Q: What does r2SCAN give for AgGaCr$_{2}$O$_{8}$ [P-3]?
A: The ΔE(VB1–VB2) is 0.00 eV.

Q: What does r2SCAN+rVV10 give for NaPb$_{2}$AcS$_{4}$ [I4/mmm]?
A: The ΔE(VB1–VB2) is 0.22 eV.

Task: estimate the r2SCAN+rVV10 result for Na$_{2}$BiAsTe$_{4}$ [P2/m].
Answer: ΔE(VB1–VB2) 0.17 eV

Task: estimate the r2SCAN result for NaSc(BH4)4 [Cmcm, No. 63].
Answer: ΔE(VB1–VB2) 0.01 eV

Q: What does r2SCAN+rVV10 give for C12HNF10 [C2, No. 5]?
A: The ΔE(VB1–VB2) is 0.58 eV.

Q: What does r2SCAN give for SmRhO3 [Pnma]?
A: The ΔE(VB1–VB2) is 0.15 eV.

Q: What does r2SCAN give for Sc4In2O9 [P-3c1]?
A: The ΔE(VB1–VB2) is 0.00 eV.

Q: What does r2SCAN give for AgAlS$_{2}$ [P3m1]?
A: The ΔE(VB1–VB2) is 0.00 eV.

Task: estimate the r2SCAN result for RbCd(NO2)3 [R3].
Answer: ΔE(VB1–VB2) 0.00 eV

Q: What does r2SCAN+rVV10 give for Ca2PbCdCl8 [P2/m]?
A: The ΔE(VB1–VB2) is 0.69 eV.

Task: estimate the r2SCAN+rVV10 result for Fr$_{2}$B$_{2}$S$_{5}$ [Cmcm].
Answer: ΔE(VB1–VB2) 0.00 eV

Q: What does r2SCAN+U+rVV10 give for VNICl3 [P-1]?
A: The ΔE(VB1–VB2) is 0.04 eV.

Q: What does r2SCAN+rVV10 give for C4H8ClN [P21/c]?
A: The ΔE(VB1–VB2) is 0.00 eV.

Q: What does r2SCAN+rVV10 give for C12H10N2S2Sn [P-1]?
A: The ΔE(VB1–VB2) is 0.08 eV.

Q: What does r2SCAN+rVV10 give for SrSe$_{3}$ [P2$_{1}$]?
A: The ΔE(VB1–VB2) is 0.00 eV.

Q: What does r2SCAN give for K$_{2}$GeF$_{8}$ [C2/m]?
A: The ΔE(VB1–VB2) is 0.01 eV.

Q: What does r2SCAN+rVV10 give for Cs$_{2}$BeGeSe$_{4}$ [Fddd]?
A: The ΔE(VB1–VB2) is 0.00 eV.

Task: estimate the r2SCAN result for BaCdPH [R-3m].
Answer: ΔE(VB1–VB2) 0.00 eV

Q: What does r2SCAN give for Na$_{4}$PbS$_{4}$ [P-42$_{1}$c]?
A: The ΔE(VB1–VB2) is 0.00 eV.

Q: What does r2SCAN give for ZrTiRh$_{2}$Bi$_{2}$ [Pm]?
A: The ΔE(VB1–VB2) is 0.00 eV.

Task: estimate the r2SCAN+rVV10 result for Ac$_{2}$SnI$_{2}$ [R-3m].
Answer: ΔE(VB1–VB2) 0.00 eV

Task: estimate the r2SCAN+rVV10 result for ordered LaI$_{0.5}$Br$_{2.5}$ [Pm].
Answer: ΔE(VB1–VB2) 0.08 eV

Q: What does r2SCAN give for NaBN$_{2}$H$_{6}$ [P2$_{1}$/c]?
A: The ΔE(VB1–VB2) is 0.00 eV.

Task: estimate the r2SCAN+rVV10 result for InAlTe$_{3}$ [P2$_{1}$/c].
Answer: ΔE(VB1–VB2) 0.00 eV

Task: estimate the r2SCAN result for NaBaNdGe$_{3}$O$_{9}$ [P2$_{1}$2$_{1}$2$_{1}$].
Answer: ΔE(VB1–VB2) 0.00 eV

Task: estimate the r2SCAN result for orthorhombic LaInO3 [Pnma].
Answer: ΔE(VB1–VB2) 0.00 eV

Q: What does r2SCAN give for delafossite LaCuO$_{2}$?
A: The ΔE(VB1–VB2) is 0.00 eV.

Task: estimate the r2SCAN+rVV10 result for RbKNaBr$_{3}$ [P2$_{1}$/m].
Answer: ΔE(VB1–VB2) 0.00 eV

Q: What does r2SCAN+rVV10 give for KLuBeSe$_{3}$ [Cmcm]?
A: The ΔE(VB1–VB2) is 0.00 eV.

Task: estimate the r2SCAN+rVV10 result for Cs$_{2}$SnIBrCl$_{2}$ [I4mm].
Answer: ΔE(VB1–VB2) 1.88 eV

Task: estimate the r2SCAN+rVV10 result for CsBe$_{2}$Cl$_{5}$ [C2].
Answer: ΔE(VB1–VB2) 0.00 eV

Q: What does r2SCAN+rVV10 give for RbAgLaCl$_{5}$ [C2/c]?
A: The ΔE(VB1–VB2) is 0.00 eV.